Simulation summary

the strontium indium phosphide SrInP (P3m1, no. 156) was studied in PBEsol on HSE06 bands+SOC, where its orientation-averaged electron mobility at room temperature equals 157.7 cm² V⁻¹ s⁻¹, its electron mobility perpendicular to the c axis at room temperature equals 163.8 cm² V⁻¹ s⁻¹, its μn (∥ c, T = 300 K) equals 145.3 cm² V⁻¹ s⁻¹, its μp at room temperature (isotropic average) equals 252.2 cm² V⁻¹ s⁻¹, its μh in the basal plane at room temperature equals 119.9 cm² V⁻¹ s⁻¹ and its hole mobility μh along [001] at room temperature equals 517.0 cm² V⁻¹ s⁻¹.

Within PBEsol on HSE06 bands+SOC, the cesium beryllium phosphide CsBeP (P-6m2, no. 187) is found to have an orientation-averaged electron mobility at room temperature of 114.7 cm² V⁻¹ s⁻¹, an electron mobility perpendicular to the c axis at room temperature of 127.5 cm² V⁻¹ s⁻¹, a μn (∥ c, T = 300 K) of 89.23 cm² V⁻¹ s⁻¹, a μp at room temperature (isotropic average) of 24.66 cm² V⁻¹ s⁻¹, a μh in the basal plane at room temperature of 36.39 cm² V⁻¹ s⁻¹ and a hole mobility μh along [001] at room temperature of 1.191 cm² V⁻¹ s⁻¹.

Within PBEsol on HSE06 bands+SOC, O2Sc2Se (P-3m1, no. 164) (uniaxial strain ε = -1% along [0001]) is found to have an orientation-averaged electron mobility at room temperature of 58.50 cm² V⁻¹ s⁻¹, an electron mobility μe in the loading direction at room temperature of 48.17 cm² V⁻¹ s⁻¹, a μn (⊥ stress, avg., 300 K) of 63.67 cm² V⁻¹ s⁻¹, a μp at room temperature (isotropic average) of 64.38 cm² V⁻¹ s⁻¹, a hole mobility parallel to the applied stress at room temperature of 12.22 cm² V⁻¹ s⁻¹ and a mean hole mobility transverse to the applied stress at room temperature of 90.46 cm² V⁻¹ s⁻¹.